PET-OMAD-S+D3(BJ) (machine-learned potential) predicts that GaAlAs2 in No. 156 has a volume of the unit cell of 177.0 Å³ and a number of formula units Z of 2. r²SCAN predicts that cubic barium titanate in No. 221 has a cell volume V (Z = 1) of 64.26 Å³. r²SCAN gives Pt2CoNi9 in No. 123 a conventional cell volume (Z = 1) of 137.9 Å³. r²SCAN predicts that CaNiCu2 in No. 166 has a cell volume (hexagonal axes, Z = 3) of 208.8 Å³ and a volume per atom of 17.40 Å³. SevenNet-l3i5+D3(BJ) (machine-learned potential) gives PbSiS4 in No. 115 a cell volume V (6 atoms) of 136.9 Å³. MACE-MPA-0 (machine-learned potential) gives MnPdNi6 in No. 123 a cell volume V of 94.21 Å³, a number of formula units Z of 1 and a volume per atom of 11.78 Å³. rev-vdW-DF2 gives hexagonal graphite (carbon) a unit-cell volume of 34.75 Å³ and a number of atoms in the cell of 4. PBEsol gives CsRbLi2SnSe4 in P2 a unit cell volume (9 atoms) of 269.4 Å³. MEAM (force field) gives Mn2CoNi in No. 47 a cell volume V of 46.18 Å³, a number of formula units Z of 1 and a volume per atom of 11.55 Å³. PBEsol predicts that Np2Rh2Sn in No. 127 has a unit cell volume of 198.4 Å³ and a number of formula units Z of 2. PBEsol predicts that Hf3TaC4 in P-43m has a volume of the unit cell (Z = 1) of 120.5 Å³ and a volume per atom of 15.06 Å³. Tersoff (force field) gives SiGe in R3m a volume of the conventional unit cell (hexagonal axes) of 510.6 Å³, a number of formula units Z of 12 and a volume per atom of 21.27 Å³. PBEsol gives La3YO6 in No. 8 a cell volume (Z = 2) of 305.9 Å³. PET-OMat-S (machine-learned potential) predicts that Pb2MgZnSe4 in No. 6 has a unit cell volume of 254.0 Å³ and a number of atoms in the cell of 8. r²SCAN gives YB2C4 in No. 6 a cell volume (Z = 1) of 71.12 Å³. optB88-vdW gives CaMg2P2O8 in No. 147 a cell volume (13 atoms) of 175.0 Å³. PBE predicts that cubic cesium lead bromide has a unit cell volume (Z = 1) of 216.6 Å³. r²SCAN predicts that ordered Si0.1Ge0.9 in No. 119 has a cell volume of 450.3 Å³ and a number of atoms in the cell of 20. HSE06 predicts that Al3NP2 in No. 156 has a unit cell volume of 100.8 Å³ and a number of atoms in the cell of 6. r²SCAN predicts that NbMn8Fe3 in No. 156 (remark: doubtful: it relaxed to a cell whose proportions differ from the given one's by over 8%) has a unit cell volume of 165.0 Å³ and a number of atoms in the cell of 12. r²SCAN gives Na2Hf2As2O in No. 139 a unit-cell volume (Z = 2) of 283.1 Å³. r2SCAN+rVV10 gives Sr2CuO2Br in R-3m a volume of the conventional unit cell (hexagonal axes) of 394.7 Å³ and a number of formula units Z of 3. rev-vdW-DF2 predicts that TaMoSSe3 in No. 156 has a unit cell volume of 125.0 Å³, a number of atoms in the cell of 6 and a volume per atom of 20.83 Å³. LAK predicts that BaSn2 in No. 227 has a volume of the conventional unit cell (Z = 8) of 818.4 Å³ and a volume per atom of 34.10 Å³.